First-principles data

[r²SCAN+U] orthorhombic GaCoGeO5 [Pnnm]: ρ = 5.01 g/cm³
[r²SCAN+rVV10] SrAlSiN3 [P21]: ρ = 4.21 g/cm³, signed distance to the hull of all other phases (positive above) = 1 meV atom⁻¹, cohesive energy E_c = 5.68 eV per atom; vs expt.: SrAlSiN3 (orthorhombic, Cmc21): density 4.145 g/cm³ (calculated from X-ray cell)
[r²SCAN+rVV10] rhombohedral Ba4O3 [R-3m]: ρ = 5.50 g/cm³, signed distance to the hull of all other phases (positive above) = 44 meV atom⁻¹, cohesive energy E_c = 4.88 eV per atom, Fermi-level density of states = 0.40 per eV per atom
[DFT (r2SCAN)] tetragonal Pd6NiFe [P4/mmm]: ρ = 11 g/cm³
[DFT (r2SCAN)] BeAlSiO3N [Pca21]: ρ = 2.93 g/cm³, signed distance to the hull of all other phases (positive above) = 137 meV atom⁻¹, cohesive energy E_c = 6.18 eV per atom
[DFT (r2SCAN)] rhombohedral TiGe3N5 [R-3m]: ρ = 5.42 g/cm³, signed distance to the hull of all other phases (positive above) = 81 meV atom⁻¹, cohesive energy E_c = 4.96 eV per atom, Fermi-level density of states = 0.08 per eV per atom
[r²SCAN+rVV10] amorphous In10Ge5S85 (remark: a learned potential made the glass): mass density = 2.66 g/cm³
[r²SCAN+U] KTi3Si2O(PO4)6 [P-31c]: ρ = 2.66 g/cm³